Q: What does DFT (r2SCAN) give for hP12-WB2 [P63/mmc] (at 600 K) (remark: metallic, and in good metals electrons carry most of the heat; by r2SCAN, their part is 64 W/(m K) at 300 K; the lattice part leaves out scattering by electrons, so may be too high)?
A: The κph is 27 W m⁻¹ K⁻¹, the isotopically pure κph is 29 W m⁻¹ K⁻¹, the κL at 100 nm grain size is 15 W m⁻¹ K⁻¹, the lattice thermal diffusivity αL is 6.8 mm²/s, the volumetric heat capacity at constant volume is 3.98 MJ/(m³ K) and the heat-capacity-weighted relative anharmonic linewidth (% of phonon frequency) is 0.83.

Task: estimate the DFT (r2SCAN) result for orthorhombic Cu2CaO4 [Pmna] (T = 300 K).
Answer: κ_lat (a axis) 13 W m⁻¹ K⁻¹, lattice thermal conductivity along the b axis 4.6 W m⁻¹ K⁻¹ and κL,c 9.2 W m⁻¹ K⁻¹

Q: What does DFT (r2SCAN) give for Sr3Al2N4 [Pnna] (at 300 K)?
A: The κ_lat (a axis) is 2.8 W m⁻¹ K⁻¹, the lattice thermal conductivity along the b axis is 5.8 W m⁻¹ K⁻¹ and the κL,c is 2.6 W m⁻¹ K⁻¹.

Q: What does r2SCAN+rVV10 give for orthorhombic GeO [Pmn2_1] (T = 600 K)?
A: The κ_lat (a axis) is 11 W m⁻¹ K⁻¹, the lattice thermal conductivity along the b axis is 1.5 W m⁻¹ K⁻¹ and the κL,c is 5.1 W m⁻¹ K⁻¹.